formula & space group & system & expt. & method & remark & result \\
\hline
Ca$_2$Ir$_3$PdGa$_4$ & P$\bar{4}$m2, no. 115 & (100) surface, CaIrPdGa$_2$ termination above CaIr$_2$Ga$_2$ & - & r²SCAN & - & electron work function 3.95 eV \\
BaSeO3 & P21/m & - & - & r²SCAN & - & √⟨u²⟩ per Cartesian component for Ba at 298 K 0.099 Å; √⟨u²⟩ per Cartesian component for Se at 298 K 0.096 Å; √⟨u²⟩ per Cartesian component for O at 298 K 0.123 Å \\
CaBiFe$_2$O$_6$ & R3, no. 146 & - & - & r2SCAN+U & - & volume scaling exponent of the magnetic moment 0.20; hydrostatic bulk modulus 136 GPa \\
GaAlN$_2$ & Pmn2$_1$, no. 31 & wavelength: 248, thickness: 2000, diameter: 50, bias: 3, gap: HSE06, bands: semilocal, shift: 0.74 & - & AMSET (on r2SCAN's bands) & with an input set by hand & electron mobility in the photodiode 1116.2 cm2/V·s \\
MgAs$_2$ & I4$_1$22, no. 98 & at 600 K & - & r²SCAN & - & phonon frequency below which 50% of the heat is carried 43 cm⁻¹; phonon frequency below which 90% of the heat is carried 123 cm⁻¹ \\
Sr$_{0.5}$Pb$_{0.5}$HfO$_3$/PbZrO$_3$ heterojunction on PbZrO$_3$(001) & - & - & - & a dielectric-dependent hybrid+SOC & - & VBO (Sr$_{0.5}$Pb$_{0.5}$HfO$_3$ relative to PbZrO$_3$) -0.068 eV; calculated E$_g$(Sr$_{0.5}$Pb$_{0.5}$HfO$_3$) 4.355 eV; calculated E$_g$(PbZrO$_3$) 3.495 eV \\
orthorhombic acetic acid (C$_2$H$_4$O$_2$) & - & - & - & r2SCAN+rVV10 & - & atomic volume 8.7 Å³ per atom \\
Na$_3$USn$_2$S$_6$ & C2/m, no. 12 & - & - & r²SCAN & - & average atomic basin volume of sodium from Bader analysis 9.7 Å³; average atomic basin volume of uranium from Bader analysis 18.6 Å³; average atomic basin volume of tin from Bader analysis 22.1 Å³; average atomic basin volume of sulfur from Bader analysis 31.9 Å³ \\
zinc-blende GaSb & F-43m & on the r2SCAN+rVV10 structure & band gap 0.72 eV (sphalerite) & evGW0 & - & calculated smallest direct gap 0.99 eV \\
SrAl$_2$O(BO$_3$)$_2$ & P6$_3$22, no. 182 & - & - & r²SCAN & - & bulk modulus B 102 GPa \\
monoclinic HfO$_2$ & P2$_1$/c, no. 14 & substitutional copper impurity at the hafnium site (CuHf) & - & r2SCAN with HSE06 band edges & further charges may be stable & N$_{unpaired}$ (q = +3) 0.00; N$_{unpaired}$ (q = +2) 1; N$_{unpaired}$ (q = -2) 1; N$_{unpaired}$ (q = -3) 0.00 \\
ZrNiCuAl & P$\bar{3}$m1, no. 164 & - & - & r²SCAN & - & atomic volume 14.9 Å³ per atom \\